Computed values

r2SCAN+rVV10 predicts that amorphous TiNbOx (Ti:Nb = 57:43) (remark: a learned potential made the glass; this method failed its lab check; its conductivities tend to be low) has an Allen–Feldman thermal conductivity κAF at 300 K of 0.961 W/m-K and a Dth at 300 K of 0.404 mm²/s.
r2SCAN+rVV10 gives amorphous Si54N25H21 at 2.555 g/cm³ (remark: a learned potential made the glass; this method failed its lab check; its conductivities tend to be low) an Allen–Feldman thermal conductivity κAF at 300 K of 0.799 W/m-K and a Dth at 300 K of 0.403 mm²/s.
r2SCAN+rVV10 gives amorphous Ge–Te–Se (10 at.% Ge, 77 at.% Te and 13 at.% Se) (remark: a learned potential made the glass; this method failed its lab check; its conductivities tend to be low) an Allen–Feldman thermal conductivity κAF at 300 K of 0.127 W/m-K and a Dth at 300 K of 0.112 mm²/s.
r2SCAN+rVV10 gives amorphous Ge37As26Ga6S31 (remark: a learned potential made the glass; this method failed its lab check; its conductivities tend to be low) an Allen–Feldman thermal conductivity κAF at 300 K of 0.251 W/m-K and a Dth at 300 K of 0.157 mm²/s.
r2SCAN+rVV10 predicts that amorphous Si58Mg42 oxide (remark: a learned potential made the glass; this method failed its lab check; its conductivities tend to be low) has an Allen–Feldman thermal conductivity κAF at 300 K of 1.06 W/m-K and a Dth at 300 K of 0.498 mm²/s.
r2SCAN+rVV10 gives amorphous As27Ge21Si18Se34 (remark: a learned potential made the glass; this method failed its lab check; its conductivities tend to be low) an Allen–Feldman thermal conductivity κAF at 300 K of 0.188 W/m-K and a Dth at 300 K of 0.130 mm²/s.
r2SCAN+rVV10 gives amorphous Si-Sr-O-N (cation ratio Si:Sr = 70:30, N/(N+O) = 0.18) (remark: a learned potential made the glass; this method failed its lab check; its conductivities tend to be low) an Allen–Feldman thermal conductivity κAF at 300 K of 0.717 W/m-K and a Dth at 300 K of 0.378 mm²/s.
r2SCAN+rVV10 gives amorphous Ti-Si-O (cation ratio Ti:Si = 90:10) (remark: a learned potential made the glass; this method failed its lab check; its conductivities tend to be low) an Allen–Feldman thermal conductivity κAF at 300 K of 1.17 W/m-K and a Dth at 300 K of 0.456 mm²/s.
r2SCAN+rVV10 gives amorphous GaInZnSiOx (Ga:In:Zn:Si = 61:15:13:11) (remark: a learned potential made the glass; this method failed its lab check; its conductivities tend to be low) an Allen–Feldman thermal conductivity κAF at 300 K of 0.756 W/m-K and a Dth at 300 K of 0.308 mm²/s.
r2SCAN+rVV10 predicts that amorphous AlHfNbOx (Al:Hf:Nb = 70:23:7) (remark: a learned potential made the glass; this method failed its lab check; its conductivities tend to be low) has an Allen–Feldman thermal conductivity κAF at 300 K of 1.09 W/m-K and a Dth at 300 K of 0.430 mm²/s.
r2SCAN+rVV10 gives amorphous TaHfOx (Ta:Hf = 64:36) (remark: a learned potential made the glass; this method failed its lab check; its conductivities tend to be low) an Allen–Feldman thermal conductivity κAF at 300 K of 0.668 W/m-K and a Dth at 300 K of 0.301 mm²/s.
r2SCAN+rVV10 gives amorphous Zr-Si-O (cation ratio Zr:Si = 83:17) (remark: a learned potential made the glass; this method failed its lab check; its conductivities tend to be low) an Allen–Feldman thermal conductivity κAF at 300 K of 0.976 W/m-K and a Dth at 300 K of 0.402 mm²/s.